Calculated properties

When TiNbSnC (P63mc) is calculated with r2SCAN meta-GGA, the interband ε2 (0.5 eV) is 35, the interband ε2 (0.75 eV) is 52, the interband ε2 (1 eV) is 35, the interband ε2 (1.25 eV) is 20, the interband ε2 (1.5 eV) is 17 and the interband ε2 (2 eV) is 14.